DFT results

Within r2SCAN, LuCu2Si2 (I4/mmm) is found to have a dν/dP of the highest-wavenumber mode of 5.9 cm-1/GPa, a mode Grüneisen parameter γ of the highest optical phonon of 1.56, a lowest mode gamma of vibrations at 50 cm-1 or higher of 1.54 and an elastic bulk modulus of 128 GPa.

Within r2SCAN+U, LiMnBO3 (P-6) (at 300 K) is found to have a median v_g of heat-carrying phonons along the direction of lowest κ of 3.3 km s⁻¹ and a median relaxation time of heat-carrying phonons along the lowest-κ direction of 16 ps.

Within r2SCAN+rVV10, the RuO2(100)/CdO(100) interface is found to have a shortest nearest-neighbour distance across the interface of 1.93 Å and a potential step due to the interface dipole of 1.31 eV.

Within r2SCAN+rVV10, Cs2S4VZn (Fddd, #70) is found to have a volume per atom of 29.6 Å3/atom.